Simulation summary

Q: What does r²SCAN+rVV10 with HSE06 band edges give for a Fm-3m Ag (111)/C2/c CaAl4O7 (11-1) stack (remark: this method failed a lab check: a barrier's change between two metals on one substrate)?
A: The n-type SBH is 2.95 eV and the p-type SBH is 2.93 eV.

Q: What does r²SCAN+rVV10 with HSE06 band edges give for a R-3m PtCoO2 (0001)/P212121 Ag2GeO3 (001) stack (remark: this method failed a lab check: a barrier's change between two metals on one substrate)?
A: The n-type SBH is 0.03 eV and the p-type SBH is 1.21 eV.

Q: What does r²SCAN with HSE06 band edges give for the Rh2Si/InAs (110) contact (remark: this method failed a lab check: a barrier's change between two contacts on one III–V crystal; this method failed a lab check: a barrier's change between two nitrides or other such compounds on Si or Ge)?
A: The n-type SBH is -0.531 eV and the p-type SBH is 0.781 eV.

Task: estimate the r²SCAN+rVV10 with HSE06 band edges result for monolayer MoS2 on Ti3C2Cl2 (remark: this method failed a lab check: a barrier's change between two contacts, against spectra).
Answer: n-type SBH 0.483 eV and p-type SBH 1.59 eV

Task: estimate the r²SCAN with HSE06 band edges result for MoRh3 on SiGe(001) (remark: this method failed its lab check).
Answer: n-type SBH 0.78 eV and p-type SBH 0.26 eV

Q: What does r²SCAN with HSE06 band edges give for the Ta5As4/diamond (110) contact (remark: this method failed its lab check)?
A: The n-type SBH is 4.27 eV and the p-type SBH is 1.03 eV.

Task: estimate the r²SCAN+rVV10 with HSE06 band edges result for a Fm-3m ScB12 (100)/I4/mmm BaO2 (001) stack (remark: this method failed a lab check: a barrier's change between two metals on one substrate).
Answer: n-type SBH 0.626 eV and p-type SBH 3.23 eV

Q: What does r²SCAN with HSE06 band edges give for the Mo3Si/AlGaAs2 (001) contact (remark: this method failed a lab check: a barrier's change between two contacts on one III–V crystal; this method failed a lab check: a barrier's change between two nitrides or other such compounds on Si or Ge)?
A: The n-type SBH is 0.845 eV and the p-type SBH is 0.894 eV.